Simulation summary

When CrRh₄Ir [Cmmm, #65] is calculated with r2SCAN meta-GGA, the logarithmic volume derivative of the magnetic moment is 2.69 and the B is 261 GPa.
We ran r2SCAN meta-GGA on ErLa₂O₄Cl [P4/mmm, #123] (remark: not the ground state) and found that its largest atomic spin magnetic moment is 2.880 Bohr magnetons.
When Fe₇Co [P2/m, #10] is calculated with r2SCAN meta-GGA, the shear modulus is 71.4 GPa, the Young's modulus (Y) is 190 GPa, the Poisson's ratio (μ) is 0.33, the D_calc is 8.06 g/cm³ and the universal anisotropy index A^U is 1.2.
When BaYMnTe₄ [P2₁/m, #11] is calculated with r2SCAN+rVV10, the net spin moment is 0.0 μB per atom.
When Fe₆Si₂B [P-62m, #189] is calculated with r2SCAN meta-GGA, the computed band-gap energy is 0.0 eV.
We ran r2SCAN+rVV10 with HSE06 band edges on 1L-MoS₂/1L-BiOI and found that its CBO (MoS₂ − BiOI) is 0.616 eV.
When Ta₂IrPd [P4/mmm, #123] is calculated with r2SCAN meta-GGA, the ε2^inter(3 eV) is 16 and the ε2^inter(5 eV) is 12.
When PtPdV₆Si₄ [Pm, #6] (-3% uniaxial strain along [010]) is calculated with r2SCAN meta-GGA, the unit-cell parameter a is 5.395 angstrom, the lattice parameter b is 3.915 angstrom, the length of lattice vector c is 7.629 angstrom, the D_calc is 7.430 g/cm³, the nearest-neighbor distance averaged over all atoms is 2.463 angstrom and the smallest first-neighbour distance of palladium is 2.504 angstrom.
When (C₄N₂S₆F₄)(AsF₆)₂ [P-1, #2] is calculated with r2SCAN+rVV10, the minimum C–N interatomic distance is 1.28 angstrom, the minimum C–F interatomic distance is 1.34 angstrom, the minimum N–S interatomic distance is 1.60 angstrom, the minimum As–F interatomic distance is 1.73 angstrom, the minimum C–S interatomic distance is 1.74 angstrom and the dNN(S–S) is 2.04 angstrom.
When Th₂Al [I4/mcm, #140] is calculated with r2SCAN meta-GGA, the energy liberated by reaction with solid Al is 0.74 eV per Al atom and the relative mass increase Δm/m0 for the first Al uptake step is 16.5 %.
When lawsonite (CaAl₂Si₂O₇(OH)₂·H₂O) [Cmcm, #63] is calculated with r2SCAN meta-GGA, the first-order pressure coefficient of the electronic gap is 53.2 meV/GPa, the computed derivative of the band gap with respect to ln V is -6.93 eV, the computed aV (lowest direct gap) is -6.93 eV and the B is 130 GPa.
We ran HSE06 hybrid DFT on Mo on Ti's site in amorphous TiO2 (mean over sites) (remark: this method failed its lab check; a learned potential made the glass) and found that its E(2+/+) - E_VBM is 2.80 eV, its E_CBM - E(2+/+) is 1.44 eV, its E(+/0) - E_VBM is 3.29 eV, its donor ionization energy (+/0) is 0.95 eV, its acceptor ionization energy (0/-) is 3.71 eV and its E_CBM - E(0/-) is 0.53 eV.
We ran r2SCAN+rVV10 on a Fm-3m Ir(110)/Pnma SrTa₂O₆(100) stack and found that its shortest interfacial contact distance is 2.00 angstrom and its interfacial dipole energy is 0.689 eV.
When a (100)-oriented LiSrBi surface [P4/nmm, #129] (7.2 Å film) is calculated with r2SCAN meta-GGA, the E_vac − E_VBM is 3.2 eV.
We ran r2SCAN+U on elpasolite Rb₂NaCrF₆ and found that its chromium site moment is 2.41 Bohr magnetons.
When HfTi₅C₄ [P3m1, #156] is calculated with PET-OMat-S (machine-learned potential), the E_form is -0.7 eV atom⁻¹.
We ran r2SCAN with HSE06 band edges on a Ce vacancy defect in ceria (CeO₂) and found that its acceptor ionization energy (0/-) is 1.40 eV and its E_CBM - E(0/-) is 2.11 eV.
We ran r2SCAN meta-GGA on Be₂(BO₃)F [R-3c, #167] (at 300 K) and found that its third- to second-order force ratio F3/F2 in percent at classical thermal displacements is 13.
We ran r2SCAN+rVV10 on KHg₂F₈ [C2/m, #12] and found that its computed band-gap energy is 0.1 eV.
When SnGe₄S₂Se₃ [R3m, #160] is calculated with HISS (remark: doubtful), the computed Eg^dir is 0.403 eV.
When BaGa₂O₄ [Ama2, #40] is calculated with r2SCAN meta-GGA, the Kurtz–Perry effective second-harmonic generation coefficient dKP is 1.39 pm/V, the largest nonlinear optical coefficient d with fundamental and second harmonic polarised in the same direction is 2.27 pm/V and the Miller's ratio is 0.126 pm/V.
We ran r2SCAN+SOC on a neutral Zr-on-Ir antisite (site 1 of 2) in ZrTaIr6 [P4/mmm] (32-atom cell, from the pure elements) (remark: doubtful: it includes the strain energy of another functional's geometry) and found that its E_f is 1.0 eV.
We ran r2SCAN + SOC on MnRuPdAl [F-43m, #216] and found that its magnetocrystalline anisotropy K is 0.99 MJ/m³ and its magnetocrystalline energy is 0.34 meV per magnetic atom.
When Sc₂GeSe [R-3m, #166] is calculated with r2SCAN meta-GGA, the E_form is -1.4 eV atom⁻¹.